DFT results

According to r²SCAN, rhombohedral SrNiPdGa [R3m, rhombohedral] has a real part of the dielectric function at 633 nm of -5.3 and an ε″(633 nm) of 11. At the Boltzmann equation in r²SCAN+rVV10, with Zn's mass set to 24.3 level, monoclinic ZnBe₂Te₃ [Cc, monoclinic] (temperature: 300, mass of: Zn, mass: 24.3) shows a wave-like tunneling fraction of the lattice thermal conductivity at room temperature from the Boltzmann transport equation in r2SCAN with the mass of one element altered of 0.41 %, a four-phonon contribution to the total scattering rate of heat-carrying phonons at room temperature with one element's mass modified (BTE, r2SCAN) of 15.1 %, a κ-weighted median phonon MFP at room temperature with mass substitution on one element (Boltzmann transport, r2SCAN meta-GGA) of 152.5 nm, a κph,a (300 K, r2SCAN BTE, modified mass for one atomic species) of 35.16 W m-1 K-1, a κl,b (300 K, BTE, r2SCAN, mass substitution on one element) of 30.75 W m-1 K-1 and a κph ∥ c (300 K, phonon BTE, DFT-r2SCAN, modified mass for one element) of 34.16 W m-1 K-1. At the r²SCAN level, tetragonal Ta₅Mn₄P₄ [I4/m, tetragonal] shows a DOS at the Fermi level of 0.49 per eV per atom. According to r²SCAN, monoclinic Sc₂Pd₃Ga₂ [C2/m, monoclinic] has an imaginary part of the interband dielectric function at 0.5 eV of 79, an imaginary part of the interband dielectric function at 0.75 eV of 57, an imaginary part of the interband dielectric function at 1 eV of 37, an imaginary part of the interband dielectric function at 1.25 eV of 26, an imaginary part of the interband dielectric function at 1.5 eV of 23 and an imaginary part of the interband dielectric function at 2 eV of 13. According to r²SCAN+rVV10, monoclinic CoTaTe₂ [P2₁/c, monoclinic] has a nearest-neighbour Co–Co distance of 2.46 Å, a dNN(Co–Te) of 2.55 Å and a dNN(Co–Ta) of 2.61 Å. According to r²SCAN+DMFT at 600 K with a fixed double counting, paramagnetic, hexagonal Zr₆NiBi₂ [P6̄2m, hexagonal] has a DMFT spectral gap in the paramagnetic state of 0.0 eV, a correlation-induced mass enhancement calculated with DMFT of 1.00, a Sommerfeld coefficient γ per formula unit from DMFT of 16.4 mJ/(mol K²), a maximum DMFT instantaneous local moment √⟨m_z²⟩ of 1.06 Bohr magnetons and a maximum persistent local moment μ_loc (one Cartesian component, paramagnetic DMFT) of 0.10 Bohr magnetons. According to M11-L, TlAlPo2 [I4/mcm] (+4.5% biaxial strain in the (001) plane) has a 50th-percentile optical transition energy of 3.792 eV. According to r²SCAN, tetragonal Ca₂MgIn₅ [I4/mmm, tetragonal] has a magnitude of e²qQ/h at the Mg site of 0.675 MHz and a highest pure quadrupole resonance frequency of magnesium of 0.203 MHz. At the r²SCAN with HSE06 band edges level, O-terminated diamond(110) covered by CoAl (remark: this method failed its lab check) shows a Schottky barrier to the conduction band of 2.90 eV and a Schottky barrier to the valence band of 2.39 eV. According to r²SCAN, monoclinic Na₃Y₂US₆ [C2/m, monoclinic] has an EFG Vzz (Y) of 1.34 ×10²¹ V/m² and an electric field gradient asymmetry η at the yttrium nucleus of 0.09. At the HSE06+D3 level, orthorhombic Hg₂CdSe₂S [Cmc2₁, orthorhombic] shows a total magnetic moment per atom of 0.00 μ_B/atom. At the r²SCAN level, Mg3Au2In [P4/mmm] shows a heat of formation of -0.46 eV per atom.